Computed values

compound	symmetry	system	method	remark	result
LaOBr(001)/Cu<sub>3</sub>NbSe<sub>4</sub>(100) heterojunction	-	-	r2SCAN+rVV10 with HSE06 band edges	-	VBO (LaOBr relative to Cu<sub>3</sub>NbSe<sub>4</sub>) -2.26 eV; CBO (LaOBr relative to Cu<sub>3</sub>NbSe<sub>4</sub>) 0.621 eV
LaNiRh2	R-3m	-	r2SCAN meta-GGA	-	ΔH<sub>f</sub> -0.51 eV/atom
ScW<sub>3</sub>B<sub>4</sub>	Pmm2	-	r2SCAN meta-GGA	-	DOS(E<sub>F</sub>) (with SOC) 0.21 per eV per atom; atomisation energy per atom including spin-orbit effects 6.94 eV/atom
Cs<sub>2</sub>Mo<sub>3</sub>O<sub>9</sub>(SeO<sub>3</sub>)	P6<sub>3</sub>	temp. 600 K	r2SCAN meta-GGA	-	median mean free path (MFP) of heat-conducting phonons 1.9 nm; median v<sub>g</sub> of heat-carrying phonons 1.7 km s⁻¹; median lifetime of heat-carrying phonons 1.7 ps
Cu<sub>2</sub>AlBSe<sub>4</sub>	I-4	Si-on-Al substitution (SiAl)	r2SCAN with HSE06 band edges	-	charge-state transition level (-1/+1) referenced to the VBM 1.64 eV; charge-state transition level (-1/+1) under the CBM 1.00 eV; charge-state transition level (-3/-1) referenced to the VBM 2.56 eV; charge-state transition level (-3/-1) under the CBM 0.08 eV
CrWMo<sub>2</sub>Pt<sub>8</sub>	I4/mmm	-	MACE-MPA-0 (machine-learned potential)	-	Θ<sub>D</sub> (elastic) 300.1 K
NiAl (nickel monoaluminide)	P2<sub>1</sub>3	-	r2SCAN meta-GGA	without LO-TO splitting	top zone-centre optical mode 402 cm-1
Ba8Al10O5(BO3)12	P-1	-	r2SCAN meta-GGA	-	Bader partial charge averaged over Ba sites 1.66 e; Bader partial charge averaged over Al sites 2.57 e; Bader partial charge averaged over B sites 2.42 e; Bader partial charge averaged over O sites -1.66 e
MgV<sub>2</sub>O<sub>6</sub> (magnesium metavanadate)	C2/m	under uniaxial strain of -1.2% in the [100] direction	DFT (PBEsol)	doubtful: a label or description may not fit the structure that was computed	longest Mg–neighbour distance in the first coordination sphere 2.187 angstrom; mean lateral strain ε<sub>lat</sub> 0.042 %
AlCu₂Tb	Fm3̄m, no. 225	face: (1 0 0)	a learned potential, on slabs that it relaxed and DFT didn't	-	Wulff-averaged surface energy from slabs optimized by a machine learning interatomic potential without DFT relaxation 1.56 J/m²; relative area of the predominant {hkl} family on the equilibrium crystal shape (ECS), from MLIP-optimized slabs without DFT reoptimization 44 %; flatness of the Wulff polyhedron based on surface slabs relaxed only with a machine-learned force field 1; equilibrium crystal shape (ECS) elongation from MLFF-relaxed slabs without DFT relaxation 1; sphericity Ψ of the Wulff construction from slabs optimized with a machine-learned interatomic potential and not with DFT 0.97; proportion of the equilibrium habit covered by {100} faces, based on MLP-relaxed slabs without DFT re-relaxation 13 %
CdZn<sub>3</sub>Se<sub>4</sub>	P-43m	Li-on-Cd substitution (LiCd)	r2SCAN with HSE06 band edges	further charges may be stable	unpaired-electron count n<sub>unp</sub> at a net charge of 0 1; unpaired-electron count n<sub>unp</sub> at a net charge of -1 0.00
C<sub>10</sub>H<sub>10</sub>Br<sub>6</sub>N<sub>2</sub>O<sub>2</sub>U	P-1	-	r2SCAN+rVV10	-	occupation n_2p per N atom 3.5; barycentre of the filled part of the N 2p band referenced to the valence band edge E<sub>v</sub> -6.98 eV; occupation n_1s per H atom 0.6; barycentre of the filled part of the H 1s band referenced to the valence band edge E<sub>v</sub> -6.33 eV; occupation n_6d per U atom 1.9; barycentre of the filled part of the U 6d band referenced to the valence band edge E<sub>v</sub> -2.57 eV
SrS<sub>3</sub> (strontium trisulfide)	P-42<sub>1</sub>m	temp. 300 K	r2SCAN meta-GGA	-	third-order force as a percentage of the second-order force for classical thermal displacements 20; percent 4-phonon contribution to τ⁻¹ of heat-carrying phonons 10; 100 × κ<sub>C</sub>/(κ<sub>P</sub> + κ<sub>C</sub>) 10
NiCu<sub>2</sub>	Cm	-	r2SCAN meta-GGA	-	DOS at E<sub>F</sub> 0.53 per eV per atom
HgZnNiF<sub>6</sub>	P-31c	-	r2SCAN+U	-	bulk modulus B 90 GPa
PbBAsO<sub>5</sub>	P3<sub>1</sub>	-	r2SCAN meta-GGA	-	occupation n_4s per As atom 0.6; barycentre of the filled part of the As 4s band referenced to the valence band edge E<sub>v</sub> -9.00 eV; occupation n_4p per As atom 1.2; barycentre of the filled part of the As 4p band referenced to the valence band edge E<sub>v</sub> -5.09 eV; occupation n_2p per O atom 4.9; barycentre of the filled part of the O 2p band referenced to the valence band edge E<sub>v</sub> -3.02 eV